Compound; Symmetry; Functional; ω_p [eV]; rms electron group velocity at E_F [×10⁵ m/s]; ρ_0 × λ [×10⁻¹⁶ Ω m²]; Minimum plasma frequency [eV]; ħω_p (max) [eV]; Resistivity–mean free path product along the best axis [×10⁻¹⁶ Ω m²]
V7Ga3; C2/m, no. 12; r²SCAN; 1.53; 1.51; 33.5; 1.06; 1.77; 25.0